Calculated properties

* chalcopyrite CuAlSe2 [I-42d], Mg on Al's site, in the growth that favours it most: r2SCAN with HSE06 band edges ΔEf(q = 0) with the Fermi energy at the VBM 0.96 eV
* ordered MgTe0.5Se0.5 [P3m1, no. 156], Te-site vacancy, growth conditions most conducive to defect formation: r2SCAN+rVV10 with HSE06 band edges (remark: further charges may be stable) ΔEf(q = +2) with the Fermi energy at the VBM -1.14 eV, ΔEf(q = +1) with the Fermi energy at the VBM 0.08 eV, ΔEf(q = 0) with the Fermi energy at the VBM 1.36 eV
* WZ aluminium arsenide, Eu replacing Al, growth conditions most conducive to defect formation: r2SCAN with HSE06 band edges ΔEf(q = +2) with the Fermi energy at the VBM 2.83 eV, ΔEf(q = +1) with the Fermi energy at the VBM 2.31 eV, ΔEf(q = 0) with the Fermi energy at the VBM 2.21 eV, ΔEf(q = -1) with the Fermi energy at the VBM 3.17 eV, ΔEf(q = -2) with the Fermi energy at the VBM 6.15 eV
* AgCaS3Sc [P21/m, no. 11], S-site vacancy, Wyckoff position 2e (0.69, 0.25, 0.96), at the chemical potential limit most favorable to the defect: r2SCAN with HSE06 band edges (remark: further charges may be stable; From another starting structure this defect rearranged the whole cell, so a lower form exists, its energies are upper limits, and its levels may be wrong) ΔEf(q = +2) with the Fermi energy at the VBM 0.58 eV, ΔEf(q = +1) with the Fermi energy at the VBM 0.90 eV, ΔEf(q = 0) with the Fermi energy at the VBM 1.04 eV
* MgO5Te2 [Pbcn, no. 60], interstitial Mg, growth conditions most conducive to defect formation: r2SCAN with HSE06 band edges (remark: further charges may be stable) ΔEf(q = +2) with the Fermi energy at the VBM 0.31 eV, ΔEf(q = 0) with the Fermi energy at the VBM 4.20 eV
* Er2MgSe4 [Fd-3m], Mg on Er's site, in the growth that favours it most: r2SCAN+rVV10 with HSE06 band edges (remark: further charges may be stable) ΔEf(q = 0) with the Fermi energy at the VBM 1.13 eV, ΔEf(q = -1) with the Fermi energy at the VBM 1.50 eV
* silver fluorophosphate (Ag2PO3F) [C2/c, no. 15], antisite F on the O sublattice, 8f site at (0.15, 0.15, 0.11), most favorable growth conditions for the defect: r2SCAN with HSE06 band edges (remark: further charges may be stable) ΔEf(q = +1) with the Fermi energy at the VBM -0.45 eV
* C7Y4 [P21/c, no. 14], Al replacing C, Wyckoff position 4e (0.3, 0.65, 0.24), at the chemical potential limit most favorable to the defect: r2SCAN with HSE06 band edges ΔEf(q = +1) with the Fermi energy at the VBM 3.90 eV, ΔEf(q = 0) with the Fermi energy at the VBM 3.40 eV, ΔEf(q = -1) with the Fermi energy at the VBM 3.74 eV
* magnesium selenate (MgSeO4) [Cmcm, no. 63], Al replacing Mg, μi fixed by the host's decomposition phases: r2SCAN with HSE06 band edges ΔEf(q = +1) with the Fermi energy at the VBM -1.38 eV, ΔEf(q = -1) with the Fermi energy at the VBM 7.05 eV
* YSnF7 [P21/c], S on F's site, site 4e at 0.02 0.74 0.95, in the growth that favours it most: r2SCAN with HSE06 band edges (remark: further charges may be stable) ΔEf(q = +3) with the Fermi energy at the VBM -5.59 eV, ΔEf(q = +2) with the Fermi energy at the VBM -3.84 eV, ΔEf(q = +1) with the Fermi energy at the VBM -0.99 eV, ΔEf(q = 0) with the Fermi energy at the VBM 2.23 eV, ΔEf(q = -1) with the Fermi energy at the VBM 7.19 eV
* Al4O8Ti [C2/m, no. 12], Ga replacing Ti, growth conditions most conducive to defect formation: r2SCAN with HSE06 band edges (remark: further charges may be stable) ΔEf(q = +1) with the Fermi energy at the VBM 1.77 eV, ΔEf(q = 0) with the Fermi energy at the VBM 1.30 eV, ΔEf(q = -1) with the Fermi energy at the VBM 2.90 eV
* spinel zinc indate, interstitial H atom, growth conditions most conducive to defect formation: r2SCAN with HSE06 band edges ΔEf(q = +1) with the Fermi energy at the VBM -1.63 eV, ΔEf(q = 0) with the Fermi energy at the VBM 1.30 eV
* Ag2MgS4Sn [I-4, no. 82], Mn replacing Sn, growth conditions most conducive to defect formation: r2SCAN with HSE06 band edges (remark: further charges may be stable) ΔEf(q = -1) with the Fermi energy at the VBM 2.04 eV, ΔEf(q = -2) with the Fermi energy at the VBM 3.73 eV
* lanthanum oxyselenide (La2O2Se) [P-3m1, no. 164], Tm replacing La, growth conditions most conducive to defect formation: r2SCAN with HSE06 band edges ΔEf(q = +1) with the Fermi energy at the VBM 0.29 eV, ΔEf(q = 0) with the Fermi energy at the VBM 0.46 eV, ΔEf(q = -1) with the Fermi energy at the VBM 3.54 eV
* As2Se3 [P-1], F on Se's site, site 2i at 0.32 0.78 0.89, in the growth that favours it most: r2SCAN+rVV10 with HSE06 band edges ΔEf(q = +1) with the Fermi energy at the VBM 0.58 eV, ΔEf(q = 0) with the Fermi energy at the VBM 1.59 eV, ΔEf(q = -1) with the Fermi energy at the VBM 1.96 eV
* BiSb7Te12 [C2/m], Sn on Bi's site, in the growth that favours it most: r2SCAN+rVV10 with HSE06 band edges ΔEf(q = 0) with the Fermi energy at the VBM 0.01 eV, ΔEf(q = -1) with the Fermi energy at the VBM 0.01 eV
* AgLa3O6 [P2/m, no. 10], O-site vacancy, site 2l at 0.5 0.25 0.5, in equilibrium with the phases into which the crystal would decompose: r2SCAN with HSE06 band edges (remark: further charges may be stable) ΔEf(q = +2) with the Fermi energy at the VBM -1.90 eV
* O8Ti3Zn2 [P4332, no. 212], Al replacing Zn, growth conditions most conducive to defect formation: r2SCAN with HSE06 band edges (remark: further charges may be stable) ΔEf(q = +1) with the Fermi energy at the VBM -3.20 eV, ΔEf(q = 0) with the Fermi energy at the VBM 0.82 eV
* AsCsSe2 [Pbca, no. 61], interstitial Cs, growth conditions most conducive to defect formation: r2SCAN+rVV10 with HSE06 band edges (remark: further charges may be stable) ΔEf(q = +1) with the Fermi energy at the VBM 1.41 eV, ΔEf(q = 0) with the Fermi energy at the VBM 2.54 eV
* CuS3Sb [R-3, no. 148], interstitial S, growth conditions most conducive to defect formation: r2SCAN+rVV10 with HSE06 band edges (remark: further charges may be stable) ΔEf(q = 0) with the Fermi energy at the VBM 1.28 eV, ΔEf(q = -1) with the Fermi energy at the VBM 2.45 eV, ΔEf(q = -2) with the Fermi energy at the VBM 3.79 eV
* BCu2GaS4 [I-4, no. 82], Si replacing Ga, growth conditions most conducive to defect formation: r2SCAN with HSE06 band edges ΔEf(q = +1) with the Fermi energy at the VBM -0.15 eV, ΔEf(q = 0) with the Fermi energy at the VBM 2.10 eV, ΔEf(q = -1) with the Fermi energy at the VBM 4.11 eV, ΔEf(q = -2) with the Fermi energy at the VBM 7.14 eV, ΔEf(q = -3) with the Fermi energy at the VBM 9.88 eV
* La2O6PdZn [P21/c, no. 14], antisite Pd on the La sublattice, μi fixed by the host's decomposition phases: r2SCAN with HSE06 band edges ΔEf(q = +3) with the Fermi energy at the VBM 2.22 eV, ΔEf(q = +2) with the Fermi energy at the VBM 2.11 eV, ΔEf(q = +1) with the Fermi energy at the VBM 1.89 eV, ΔEf(q = 0) with the Fermi energy at the VBM 3.22 eV, ΔEf(q = -1) with the Fermi energy at the VBM 4.97 eV
* bismuth copper selenium oxide (BiCuOSe) [P4/nmm, no. 129], antisite Cu on the Bi sublattice, growth conditions most conducive to defect formation: r2SCAN with HSE06 band edges (remark: further charges may be stable) ΔEf(q = -1) with the Fermi energy at the VBM 0.98 eV, ΔEf(q = -2) with the Fermi energy at the VBM 1.75 eV
* AlK3P2 [P-1, no. 2], Al-site vacancy, 2i site at (0.35, 0.22, 0.57), under the growth conditions most favorable for the defect: r2SCAN+rVV10 with HSE06 band edges (remark: further charges may be stable) ΔEf(q = +1) with the Fermi energy at the VBM 0.56 eV, ΔEf(q = 0) with the Fermi energy at the VBM 1.39 eV, ΔEf(q = -1) with the Fermi energy at the VBM 1.98 eV, ΔEf(q = -2) with the Fermi energy at the VBM 3.35 eV, ΔEf(q = -3) with the Fermi energy at the VBM 4.71 eV
* Na4PbO4 [P-1], Mg on Na's site, site 2i at 0.25 0.75 0.99, in the growth that favours it most: r2SCAN with HSE06 band edges (remark: further charges may be stable) ΔEf(q = +1) with the Fermi energy at the VBM -1.35 eV, ΔEf(q = -1) with the Fermi energy at the VBM 4.01 eV
* Ba2N2Zn [I4/mmm, no. 139], antisite Zn on the Ba sublattice, growth conditions most conducive to defect formation: r2SCAN with HSE06 band edges ΔEf(q = +2) with the Fermi energy at the VBM 1.98 eV, ΔEf(q = +1) with the Fermi energy at the VBM 2.61 eV, ΔEf(q = 0) with the Fermi energy at the VBM 2.27 eV
* ordered Mg0.5Zn0.5O [P3m1, no. 156], interstitial H atom, growth conditions most conducive to defect formation: r2SCAN with HSE06 band edges (remark: further charges may be stable) ΔEf(q = +1) with the Fermi energy at the VBM -0.94 eV, ΔEf(q = -1) with the Fermi energy at the VBM 5.93 eV
* CN4Si2 [Aea2, no. 41], Ge replacing C, μi fixed by the host's decomposition phases: r2SCAN with HSE06 band edges (remark: further charges may be stable) ΔEf(q = +1) with the Fermi energy at the VBM 2.93 eV, ΔEf(q = 0) with the Fermi energy at the VBM 3.74 eV, ΔEf(q = -1) with the Fermi energy at the VBM 6.53 eV, ΔEf(q = -2) with the Fermi energy at the VBM 10.64 eV
* Ag2MgGeO4 [I-4], Ag vacancy, site 2c at 0 0.5 0.25, in equilibrium with the phases into which the crystal would decompose: r2SCAN with HSE06 band edges (remark: further charges may be stable) ΔEf(q = 0) with the Fermi energy at the VBM 1.10 eV, ΔEf(q = -1) with the Fermi energy at the VBM 2.13 eV
* Bi10Mo3O24 [C2], Sn on Bi's site, site 4c at 0.24 0.48 0.81, in the growth that favours it most: r2SCAN with HSE06 band edges ΔEf(q = 0) with the Fermi energy at the VBM 1.87 eV, ΔEf(q = -1) with the Fermi energy at the VBM 3.52 eV
* monteponite (cadmium(II) oxide), In replacing Cd, growth conditions most conducive to defect formation: r2SCAN with HSE06 band edges (remark: Its formation energy is below zero at every Fermi level, so either the crystal takes up this defect in bulk, or a competing phase that would limit it isn't listed) ΔEf(q = +1) with the Fermi energy at the VBM -2.14 eV, ΔEf(q = 0) with the Fermi energy at the VBM -1.25 eV
* C2CaO6Sr [Pmc21, no. 26], interstitial O, growth conditions most conducive to defect formation: r2SCAN with HSE06 band edges ΔEf(q = 0) with the Fermi energy at the VBM 2.98 eV, ΔEf(q = -1) with the Fermi energy at the VBM 5.47 eV, ΔEf(q = -2) with the Fermi energy at the VBM 8.15 eV